{"compound": "Bi2MnTe4", "space_group": "R-3m", "method": "RPBE", "remark": "it relaxed far from the starting structure", "cell volume V (hexagonal axes, Z = 3) [Å³]": 831.2, "volume per atom [Å³]": 39.58}
{"compound": "monoclinic strontium tin vanadium oxide Sr11SnV24O72", "space_group": "Pm", "method": "r²SCAN", "unit cell volume [Å³]": 1349, "number of atoms in the cell": 108}